Within r2SCAN meta-GGA, NdNiAl4Ge2 [R-3m] is found to have a current spin polarization (I_maj − I_min)/(I_maj + I_min) of 0.00 %, a lowest Drude plasma frequency in any crystal direction of 2.66 eV, an intraband plasma frequency maximised over crystal directions of 3.75 eV, a resistivity–mean free path product of 31.1 10⁻¹⁶ Ω m², a ρλ figure of merit along the optimum axis of 25.5 10⁻¹⁶ Ω m² and a resistivity–mean free path product along the least favorable axis of 55.3 10⁻¹⁶ Ω m².